| compound | space group | method | result |
|---|---|---|---|
| AlIn2Ga2Sb5 | P1 | SevenNet-l3i5 (machine-learned potential) | conventional cell volume 324.0 Å³; number of formula units Z 1; volume per atom 32.40 Å³ |
| ZrNi15Ge4 | P4/mmm | r2SCAN | conventional cell volume 227.6 Å³; number of atoms in the cell 20 |
| elpasolite Cs2KGaF6 | - | HSE06 | conventional cell volume 745.0 Å³; number of atoms in the cell 40 |
| In5PAs2Sb2 | R3m | PET-OMat-S (machine-learned potential) | conventional cell volume (hexagonal axes) 950.3 Å³; number of formula units Z 3 |